Computed values

TlAgGa2Cl8 (R-3) by r²SCAN+rVV10 → magnitude of CQ(Ga) 1.31 MHz, highest zero-field quadrupole resonance frequency of the Ga nuclei 0.654 MHz
Ba6PdPtAu (P-31c) by r2SCAN meta-GGA → magnitude of CQ(Pd) 8.95 MHz, highest zero-field quadrupole resonance frequency of the Pd nuclei 2.69 MHz
Ba2PtGaAl2 (P4mm) by r2SCAN meta-GGA → magnitude of CQ(Al) 6.33 MHz, highest zero-field quadrupole resonance frequency of the Al nuclei 1.89 MHz
Zr2GaAl2 (Fdd2) by r2SCAN meta-GGA → magnitude of CQ(Ga) 25.6 MHz, highest zero-field quadrupole resonance frequency of the Ga nuclei 14.6 MHz, Vzz at the Al nucleus 2.74 ×10²¹ V/m², asymmetry parameter of the electric field gradient at Al 0.45, magnitude of CQ(Al) 9.73 MHz, highest zero-field quadrupole resonance frequency of the Al nuclei 2.81 MHz
RbK2TeF (P4/mmm) by r²SCAN+rVV10 → magnitude of CQ(K) 2.70 MHz, highest zero-field quadrupole resonance frequency of the K nuclei 1.35 MHz, Vzz at the Te nucleus 5.30 ×10²¹ V/m², asymmetry parameter of the electric field gradient at Te 0.00, Vzz at the F nucleus -1.16 ×10²¹ V/m², asymmetry parameter of the electric field gradient at F 0.00
Sr2Pd6BiSb (C2/m) by r2SCAN meta-GGA → magnitude of CQ(Bi) 309 MHz, highest zero-field quadrupole resonance frequency of the Bi nuclei 51.5 MHz, Vzz at the Sb nucleus 12.5 ×10²¹ V/m², asymmetry parameter of the electric field gradient at Sb 0.52, magnitude of CQ(Sb) 164 MHz, highest zero-field quadrupole resonance frequency of the Sb nuclei 47.1 MHz
Zr2Al (I4/mcm) by r2SCAN meta-GGA → magnitude of CQ(Al) 5.39 MHz, highest zero-field quadrupole resonance frequency of the Al nuclei 1.62 MHz
ScPdZn11 (C2/m) by r2SCAN meta-GGA → magnitude of CQ(Pd) 17.0 MHz, highest zero-field quadrupole resonance frequency of the Pd nuclei 5.09 MHz
Ba2RhZnN (P4/mmm) by r²SCAN+rVV10 → magnitude of CQ(N) 1.97 MHz, highest zero-field quadrupole resonance frequency of the N nuclei 1.48 MHz
MnNiPd6 (P4/mmm) by r2SCAN meta-GGA → magnitude of CQ(Ni) 18.8 MHz, highest zero-field quadrupole resonance frequency of the Ni nuclei 9.40 MHz
BiIn2MoO8 (Cmmm) by r2SCAN meta-GGA → magnitude of CQ(In) 133 MHz, highest zero-field quadrupole resonance frequency of the In nuclei 21.8 MHz, Vzz at the Mo nucleus -3.58 ×10²¹ V/m², asymmetry parameter of the electric field gradient at Mo 0.54, magnitude of CQ(Mo) 1.91 MHz, highest zero-field quadrupole resonance frequency of the Mo nuclei 0.544 MHz
LaMg3Pd (P21/m) by r2SCAN meta-GGA → magnitude of CQ(Pd) 170 MHz, highest zero-field quadrupole resonance frequency of the Pd nuclei 48.5 MHz
C16H14Cl2N4OZn (P-1) by r²SCAN+rVV10 → magnitude of CQ(O) 11.1 MHz, highest zero-field quadrupole resonance frequency of the O nuclei 3.08 MHz
C4H16Mn2N2O14P2 (P2_1/c) by r²SCAN+U+rVV10 → magnitude of CQ(Mn) 12.0 MHz, highest zero-field quadrupole resonance frequency of the Mn nuclei 3.43 MHz, Vzz at the P nucleus 3.66 ×10²¹ V/m², asymmetry parameter of the electric field gradient at P 0.15
Mn2Zn (I4/mmm) by r2SCAN meta-GGA → magnitude of CQ(Zn) 0.870 MHz, highest zero-field quadrupole resonance frequency of the Zn nuclei 0.261 MHz
BaYbMgAs2 (Cmc21) by r²SCAN+rVV10 → magnitude of CQ(Mg) 4.99 MHz, highest zero-field quadrupole resonance frequency of the Mg nuclei 1.34 MHz
CsScP2Se2S5 (C2) by r²SCAN+rVV10 → magnitude of CQ(Sc) 6.32 MHz, highest zero-field quadrupole resonance frequency of the Sc nuclei 1.33 MHz, Vzz at the P nucleus 3.39 ×10²¹ V/m², asymmetry parameter of the electric field gradient at P 0.16, Vzz at the Se nucleus 47.2 ×10²¹ V/m², asymmetry parameter of the electric field gradient at Se 0.14
Y5In3Al (P6_3/mcm) by r2SCAN meta-GGA → magnitude of CQ(Al) 0.293 MHz, highest zero-field quadrupole resonance frequency of the Al nuclei 0.088 MHz
Tl2HfI2Br4 (C2/m) by r²SCAN+rVV10 → magnitude of CQ(Br) 75.4 MHz, highest zero-field quadrupole resonance frequency of the Br nuclei 38.1 MHz
ZrRuGa2 (P2_1/m) by r2SCAN meta-GGA → magnitude of CQ(Ru) 56.4 MHz, highest zero-field quadrupole resonance frequency of the Ru nuclei 15.8 MHz, Vzz at the Ga nucleus 5.38 ×10²¹ V/m², asymmetry parameter of the electric field gradient at Ga 0.85, magnitude of CQ(Ga) 22.3 MHz, highest zero-field quadrupole resonance frequency of the Ga nuclei 12.4 MHz
C4H6BCrF5N2 (C2/c) by r²SCAN+rVV10 → magnitude of CQ(B) 0.289 MHz, highest zero-field quadrupole resonance frequency of the B nuclei 0.163 MHz, Vzz at the N nucleus -5.01 ×10²¹ V/m², asymmetry parameter of the electric field gradient at N 0.08, magnitude of CQ(N) 2.47 MHz, highest zero-field quadrupole resonance frequency of the N nuclei 1.90 MHz
RbLi2AsI6 (R-3) by r²SCAN+rVV10 → magnitude of CQ(Li) 0.0065 MHz, highest zero-field quadrupole resonance frequency of the Li nuclei 0.0033 MHz, Vzz at the As nucleus 0.077 ×10²¹ V/m², asymmetry parameter of the electric field gradient at As 0.00, magnitude of CQ(As) 0.576 MHz, highest zero-field quadrupole resonance frequency of the As nuclei 0.288 MHz
Mg2GaGe (Amm2) by r2SCAN meta-GGA → magnitude of CQ(Ge) 8.08 MHz, highest zero-field quadrupole resonance frequency of the Ge nuclei 1.34 MHz
Pt8CuGa2 (C2/m) by r2SCAN meta-GGA → magnitude of CQ(Ga) 22.4 MHz, highest zero-field quadrupole resonance frequency of the Ga nuclei 11.4 MHz
SrNiSn3 (I4mm) by r2SCAN meta-GGA → magnitude of CQ(Ni) 7.83 MHz, highest zero-field quadrupole resonance frequency of the Ni nuclei 3.92 MHz
CsRb2GaO3 (C2/m) by r2SCAN meta-GGA → magnitude of CQ(Ga) 36.4 MHz, highest zero-field quadrupole resonance frequency of the Ga nuclei 18.4 MHz
MgPd8Sb2 (Immm) by r2SCAN meta-GGA → magnitude of CQ(Sb) 42.0 MHz, highest zero-field quadrupole resonance frequency of the Sb nuclei 11.3 MHz
ZrV4B2 (Cmmm) by r2SCAN meta-GGA → magnitude of CQ(B) 0.492 MHz, highest zero-field quadrupole resonance frequency of the B nuclei 0.246 MHz
Rb2Cr2GeSe6 (C2/m) by r²SCAN+rVV10 → magnitude of CQ(Cr) 1.57 MHz, highest zero-field quadrupole resonance frequency of the Cr nuclei 0.878 MHz, Vzz at the Ge nucleus -0.72 ×10²¹ V/m², asymmetry parameter of the electric field gradient at Ge 0.66, magnitude of CQ(Ge) 3.43 MHz, highest zero-field quadrupole resonance frequency of the Ge nuclei 0.551 MHz
CuZn2TeO6 (P2_1/c) by r²SCAN+U → magnitude of CQ(Zn) 11.0 MHz, highest zero-field quadrupole resonance frequency of the Zn nuclei 3.13 MHz, Vzz at the Te nucleus -5.61 ×10²¹ V/m², asymmetry parameter of the electric field gradient at Te 0.93
SrCu2Zn2 (C2/c) by r2SCAN meta-GGA → magnitude of CQ(Cu) 24.5 MHz, highest zero-field quadrupole resonance frequency of the Cu nuclei 12.3 MHz, Vzz at the Zn nucleus 6.05 ×10²¹ V/m², asymmetry parameter of the electric field gradient at Zn 0.96, magnitude of CQ(Zn) 17.9 MHz, highest zero-field quadrupole resonance frequency of the Zn nuclei 4.76 MHz
CaZnP2O7 (P2_1/c) by r2SCAN meta-GGA → magnitude of CQ(Zn) 16.7 MHz, highest zero-field quadrupole resonance frequency of the Zn nuclei 4.74 MHz